## MnTe6Ti2 [C2/m], ultrathin sheet, 2 layers thick
r²SCAN+rVV10 results
work function: 5.04 eV